r2SCAN+rVV10 gives amorphous Ta83Hf11Ti6 oxide (remark: a learned potential made the glass) a mass density (ρ) of 7.46 g/cc.

r2SCAN+U gives NpIn₂TlCl₆ in C2/m, No. 12 a distance between the nearest neptunium and chlorine atoms of 2.72 angstrom, a distance between the nearest indium and chlorine atoms of 3.09 angstrom and a distance between the nearest thallium and chlorine atoms of 3.17 angstrom.

DFT (r2SCAN) predicts that La6MoO12 in R-3 has a mean atoms-in-molecules (AIM) charge on La of 2.13 e, a mean atoms-in-molecules (AIM) charge on Mo of 2.87 e and a mean atoms-in-molecules (AIM) charge on O of -1.31 e.

r2SCAN+rVV10 predicts that Sr₃Te₂Se in Immm, No. 71 (600 K) has a cubic force at classical thermal amplitudes (% of harmonic) of 26, a percentage contribution of four-phonon processes to the scattering of heat-carrying phonons of 21 and a coherence contribution to lattice thermal conductivity in percent of 7.

hybrid DFT (HSE06) gives cubic InP (111)B/cubic AlAs (111)A, lattice match 3 (remark: not checked against measurements) a valence band discontinuity ΔEv (positive if higher in InP) of 0.11 eV and a conduction band discontinuity ΔEc (positive if higher in InP) of -0.48 eV.

r2SCAN+rVV10 with HSE06 band edges predicts that the Hf self-interstitial (Hfᵢ) in hafnium(IV) sulfide in R3̄m, No. 166 (remark: further charges may be stable) has a number of singly occupied orbitals in the +4 charge state of 0.00 and a number of singly occupied orbitals in the +3 charge state of 1.

hybrid DFT (HSE06) predicts that Ni₅Zr in Cmmm, No. 65 (+0.8% [010] uniaxial strain) has a frequency of the lowest Γ-point optical mode (negative values denote imaginary frequencies) of 134.5 cm⁻¹.

PBE0 predicts that an Al–Ta defect pair (Al_Hf–Ta_Hf) in baddeleyite-type hafnium dioxide (remark: the host may rearrange around Al_Hf–Ta_Hf(+2)) has a charge-state transition level (+/2+) referenced to the VBM of 0.60 eV.

DFT (r2SCAN) predicts that Au₄AgPtPd₂ in P4/mmm, No. 123 has a colour parameter L* of 80, a CIELAB a* of 4, a b* (CIELAB color) of 7 and a C* (CIELAB color) of 8.

DFT-LDA predicts that α-elemental magnesium ((0001) plane strained biaxially by +2%) has an average electron speed at the Fermi level of 10.27 10⁵ m/s.

PET-OMat-S (machine-learned potential) predicts that MnZnSc4Se8 in F-43m has a longitudinal sound velocity vl (polycrystalline) of 4.482 km s⁻¹, a transverse elastic wave velocity in the polycrystal of 2.250 km s⁻¹ and a Debye temperature from elastic constants of 258.6 K.

DFT (PBEsol) gives Zn₆MnMg in Amm2, No. 38 a net magnetic moment μ of 0.34 μB/atom.

r2SCAN+U predicts that FeNaRb₂O₄ in C2, No. 5 has a net magnetic moment μ of 0.00 μB/atom.

r2SCAN+rVV10 predicts that AsSe₂ in C2/m, No. 12 has a cell volume per atom of 24.9 A^3/atom.

r2SCAN+rVV10 predicts that C16H16O4S in P-1 has an occupation n_2p per C atom of 2.9, a band center ε_2p − E_VBM of occupied C states of -4.27 eV, an occupation n_1s per H atom of 0.7, a band center ε_1s − E_VBM of occupied H states of -5.08 eV, an occupation n_2p per O atom of 4.7 and a band center ε_2p − E_VBM of occupied O states of -3.46 eV.

DFT (r2SCAN) gives PdRu₄Ti₅ in P4/mmm, No. 123 an imaginary part of the interband dielectric function at 0.5 eV of 49, an imaginary part of the interband dielectric function at 0.75 eV of 37, an imaginary part of the interband dielectric function at 1 eV of 29, an imaginary part of the interband dielectric function at 1.25 eV of 24, an imaginary part of the interband dielectric function at 1.5 eV of 20 and an imaginary part of the interband dielectric function at 2 eV of 29.

DFT (r2SCAN) gives Hf4Ni3Rh in Pmm2 an imaginary part of the interband dielectric function at 0.5 eV of 79, an imaginary part of the interband dielectric function at 0.75 eV of 57, an imaginary part of the interband dielectric function at 1 eV of 45, an imaginary part of the interband dielectric function at 1.25 eV of 30, an imaginary part of the interband dielectric function at 1.5 eV of 24 and an imaginary part of the interband dielectric function at 2 eV of 19.

TASK gives CsAgCdSe2 in Cmme an electron band mass of 0.37 mₑ.

DFT (PBEsol) predicts that CuRuNb in I4mm, No. 107 has a ΔHf of -0.08 eV atom⁻¹.

r2SCAN and r2SCAN+rVV10 predicts that Ba₃Te₂S in P3̄m1, No. 164 has a high-frequency dielectric constant of 5.15, an ε0 − ε∞ of 6.84, a refractive index (RI) of 2.27, a linear birefringence of 0.008, a sub-bandgap reflectance of 0.151 and an electronic polarizability αe of 32.7 Å³ per formula unit.

sX-LDA predicts that La₂CdSiO₆ in R3̄, No. 148 has a theoretical energy gap of 5.37 eV.

DFT (r2SCAN) gives IrCo₂Hf in P4/mmm, No. 123 an absolute value of eQV_zz/h at the cobalt nucleus of 37.8 MHz and a maximum cobalt nuclear quadrupole resonance (NQR) frequency of 8.11 MHz.

r2SCAN+U gives CrZnFrF₆ in Imma, No. 74 an average spin moment per Cr atom including induced moments of 3 μ_B.

DFT (r2SCAN) gives MgBiLaSiO₆ in P2₁, No. 4 a net magnetic moment μ of 0.00 μB/atom.